First-principles data

SrMg8Rh4 (I4/mmm); r2SCAN; average atomic basin volume of strontium from Bader analysis: 19.4 Å^3; average atomic basin volume of magnesium from Bader analysis: 8.2 Å^3; average atomic basin volume of rhodium from Bader analysis: 40.1 Å^3